Computed values

PBE gives monoclinic SnGeSi4O12 [C2, monoclinic] a conventional cell volume of 512.2 Å³ and a number of formula units Z of 2.

optB88-vdW gives B-divanadium pentoxide [C2/c, monoclinic] a conventional cell volume (28 atoms) of 290.7 Å³.

PBEsol gives triclinic HfZr3O8 [P1, triclinic] a conventional cell volume of 138.6 Å³ and a number of atoms in the cell of 12.

PBEsol predicts that tetragonal Nb3MoRu2 [P4/mmm, tetragonal] has a conventional cell volume (6 atoms) of 94.44 Å³.

PBE predicts that rhombohedral HgHfO3 [R-3c, rhombohedral] has a conventional cell volume (hexagonal axes) of 395.9 Å³ and a number of formula units Z of 6.

r2SCAN predicts that orthorhombic Y5C3As [Pbam, orthorhombic] has a conventional cell volume (36 atoms) of 714.2 Å³.

MACE-MPA-0+D3(BJ) (machine-learned potential) gives tetragonal bismuth(III) oxybromide [P4/nmm, tetragonal] a conventional cell volume of 123.8 Å³, a number of atoms in the cell of 6 and a volume per atom of 20.64 Å³.

PBEsol gives rhombohedral AuRhSe2 [R-3m, rhombohedral] a conventional cell volume (hexagonal axes) of 258.1 Å³, a number of atoms in the cell of 12 and a volume per atom of 21.51 Å³.

r2SCAN predicts that DyRuB2 [Pnma] has a conventional cell volume of 197.6 Å³, a number of atoms in the cell of 16 and a volume per atom of 12.35 Å³.

PET-OMat-S (machine-learned potential) gives rhombohedral Pb7SSe4Te2 [R-3m, rhombohedral] a conventional cell volume (hexagonal axes, Z = 3) of 1305 Å³.

r2SCAN+D4 predicts that hexagonal silicon(IV) sulfide [P6322, hexagonal] has a conventional cell volume of 333.4 Å³ and a number of atoms in the cell of 12.

r2SCAN gives RbK2TeH [P4/mmm] a conventional cell volume of 161.0 Å³ and a number of atoms in the cell of 5.

PBEsol gives Heusler ZrPd2Sn a conventional cell volume (16 atoms) of 280.6 Å³.

PBEsol predicts that tetragonal Ta3Pd2 [I4/mmm, tetragonal] (remark: doubtful: it relaxed to a cell whose proportions differ from the given one's by over 8%) has a conventional cell volume (Z = 2) of 163.7 Å³.

r2SCAN predicts that monoclinic digallium monoxide [P21/c, monoclinic] has a conventional cell volume of 1150 Å³ and a number of atoms in the cell of 72.

optB88-vdW predicts that rhombohedral Sr2PdCu [R3m, rhombohedral] has a conventional cell volume (hexagonal axes) of 374.0 Å³, a number of atoms in the cell of 12 and a volume per atom of 31.17 Å³.